First-principles data

Formula  Symmetry  Case  Functional  Remark  Result
dysprosium iron carbide Dy2FeC4  Ibam, No. 72  -  r2SCAN meta-GGA  -  formation enthalpy -0.4 eV atom⁻¹
C54 TiSi2  -  -  optB86b-vdW  -  D(E) averaged from about 0.4 eV below to about 0.4 eV above E_F 0.367 states/eV per atom
Sc3Ni4B4C3  I4/mmm, No. 139  -  r2SCAN meta-GGA  metallic, and in good metals electrons carry most of the heat  ratio of bulk modulus to shear modulus 1.94; longitudinal sound velocity 8.02 km s⁻¹; shear sound velocity 4.43 km s⁻¹; v_m 4.94 km s⁻¹; Debye temperature (Θ_D) 675 K; minimum phonon thermal conductivity 2.0 W/mK
intermetallic MnFe7  Im-3m, No. 229  -  r2SCAN meta-GGA  -  ⟨V_Bader⟩(Mn) 11.6 Å3; ⟨V_Bader⟩(Fe) 12.2 Å3
delta-Mg(BH4)2  -  -  r2SCAN meta-GGA  -  hole eff. mass (ab plane) 3.7 m_0; hole effective mass along the c axis 2.4 m_0
Ca2InSbO6  P21/c  electrons  r²SCAN with spin–orbit coupling  -  (PF/τ)_max (300 K) 2.7 ×10¹⁰ W/(m K² s); (PF/τ)_max (600 K) 7.4 ×10¹⁰ W/(m K² s); (PF/τ)_max (900 K) 13 ×10¹⁰ W/(m K² s)
MnV3Sb2(PO4)6  P1  -  r²SCAN+U  -  valence band effective density of states N_v at 300 K 8.1e+20 per cm³; energy offset ΔE to the next same-spin valence band 0.01 eV; energy separation between the spin-up and spin-down valence-band maxima 1.62 eV
neodymium platinum silicide NdPt2Si2  P4/nmm, No. 129  -  r2SCAN meta-GGA  -  R at λ = 450 nm 35 %; R at λ = 550 nm 44 %; R at λ = 633 nm 46 %; R at λ = 650 nm 47 %
intermetallic MnNi5  P-62m, No. 189  -  HSE06 hybrid DFT  doubtful  formation enthalpy -0.1 eV atom⁻¹
sodium tin arsenide NaSn2As2  R-3m, No. 166  -  r²SCAN+rVV10  -  Fermi-level DOS projected onto Sn 5s orbitals (per eV per Sn atom) 0.15; Fermi-level DOS projected onto Sn 5p orbitals (per eV per Sn atom) 0.16; Fermi-level DOS projected onto As 4s orbitals (per eV per As atom) 0.009; Fermi-level DOS projected onto As 4p orbitals (per eV per As atom) 0.41
Tb3O4F  R-3m  -  r2SCAN meta-GGA  -  density 8.59 g/cm3
sodium zinc vanadium fluoride NaZnVF6  P-31c, No. 163  -  r²SCAN with spin–orbit coupling  -  spin magnetization μ₀M 0.20 T